DFT results

Calculations on Y4Cu2ZnAl (space group R-3m) with DFT (r2SCAN) yield an E above hull of 48 meV atom⁻¹, a cohesive energy E_c of 3.96 eV atom⁻¹, an electronic density of states at the Fermi level N(E_F) of 0.68 per eV per atom, an unrenormalized Sommerfeld coefficient γ_0 of 12.72 mJ/(mol K²) and a crystallographic density D_x of 5.39 g/cm^3. With DFT (r2SCAN), we obtain for MgPt2Al (space group P4/mmm) an E above hull of 0.0 meV atom⁻¹, a cohesive energy E_c of 5.19 eV atom⁻¹, an electronic density of states at the Fermi level N(E_F) of 0.24 per eV per atom, an unrenormalized Sommerfeld coefficient γ_0 of 2.28 mJ/(mol K²), a crystallographic density D_x of 12.24 g/cm^3 and a formation enthalpy with spin-orbit coupling of -0.995 eV atom⁻¹. With DFT (r2SCAN), we obtain for La2Ir3AuSb4 (space group P-4m2) an E above hull of 60 meV atom⁻¹, a cohesive energy E_c of 5.02 eV atom⁻¹, an electronic density of states at the Fermi level N(E_F) of 0.42 per eV per atom, an unrenormalized Sommerfeld coefficient γ_0 of 9.8 mJ/(mol K²), a crystallographic density D_x of 11.33 g/cm^3 and a formation enthalpy with spin-orbit coupling of -0.722 eV atom⁻¹. Calculations on FeRh4Ge2 (space group R-3m) with DFT (r2SCAN) yield an E above hull of 0.0 meV atom⁻¹, a cohesive energy E_c of 5.34 eV atom⁻¹, an electronic density of states at the Fermi level N(E_F) of 0.29 per eV per atom, an unrenormalized Sommerfeld coefficient γ_0 of 4.83 mJ/(mol K²) and a crystallographic density D_x of 10.08 g/cm^3.